{"formula": "Sc3Au3Sb4", "sg": "I-43d", "xc": "r2SCAN+rVV10", "net magnetisation [μB per formula unit]": 0.00}
{"formula": "CuSiO3·H2O", "sg": "R-3", "xc": "DFT (LDA)", "remark": "in its own antiferromagnetic order", "net magnetic moment [μB/formula unit]": 0.00}
{"formula": "cubic Sr2Si", "sg": "Fm-3m", "xc": "r2SCAN+rVV10", "total magnetic moment [μB per formula unit]": 0.00}
{"formula": "rhombohedral SrAs₂V₂O₈", "sg": "R3̄", "xc": "PBE+U", "total magnetic moment per formula unit [μB]": 0.00}
{"formula": "Heusler MnCo₂Ge", "xc": "DFT-r2SCAN", "net magnetic moment [μB per formula unit]": 5.02}
{"formula": "orthorhombic CsIn₃O₅", "sg": "Pnma", "xc": "DFT-r2SCAN", "total magnetic moment per formula unit [μB]": 0.00}
{"formula": "hexagonal SrPt₃Al₂", "sg": "P6/mmm", "xc": "DFT-r2SCAN", "magnetic moment per formula unit [μB]": 0.00}
{"formula": "triclinic RuAs₂Te", "sg": "P1̄", "xc": "DFT-r2SCAN", "net moment [μB/formula unit]": 0.00}
{"formula": "trigonal RbAgRuCl₆", "sg": "P312", "xc": "HLE17", "remark": "another spin order may be lower", "net moment [μB/formula unit]": 2.00}
{"formula": "Mn7Zr2S11", "sg": "C2/m", "xc": "r2SCAN+rVV10", "remark": "the magnetic order is undecided", "total spin moment per formula unit [μB]": 5.0}
{"formula": "monoclinic TlBiSeI₂", "sg": "P2₁/m", "xc": "rev-vdW-DF2", "net moment [μB/formula unit]": 0.00}
{"formula": "monoclinic Mn₄P₃", "sg": "C2/m", "xc": "DFT-HSE06", "remark": "other calculations of this phase find no net moment", "net magnetic moment [μB per formula unit]": 13.05}
{"formula": "rhombohedral K₃Ag₃Bi₂", "sg": "R3̄m", "xc": "r2SCAN+rVV10", "total magnetic moment [μB/formula unit]": 0.00}
{"formula": "orthorhombic KLiMn₃O₇", "sg": "Fmmm", "xc": "DFT-r2SCAN", "remark": "another spin order may be lower", "total magnetic moment [μB/formula unit]": 9.0}
{"formula": "triclinic copper(II) fluorosulfate", "sg": "P1̄", "xc": "r2SCAN+rVV10", "magnetic moment per formula unit [μB]": 0.00}
{"formula": "rhombohedral tin hexaselenohypodiphosphate", "sg": "R3̄", "xc": "optB86b-vdW", "magnetic moment per formula unit [μB]": 0.00}